Calculated properties

[r2SCAN] MgFeRh14 (P4/mmm): net magnetic moment μ = 0.00 μB per atom
[r2SCAN] Li2Zn2InGaP4 (Pmm2): net magnetic moment μ = 0.00 μB per atom
[r2SCAN] ScCrRh4In2 (P4/mmm): net magnetic moment μ = 0.00 μB per atom
[r2SCAN] Y2AuSn2 (C2/m): net magnetic moment μ = 0.06 μB per atom